Simulation summary

When Cu2ZnSnSe3S [Cm] is calculated with DFT-r2SCAN, the σ_abs/V for a small spherical nanoparticle in water at λ = 400–700 nm is 7.5 μm²/μm³ and the σ_abs/V for a small spherical nanoparticle in water at λ = 700–1350 nm is 4.1 μm²/μm³.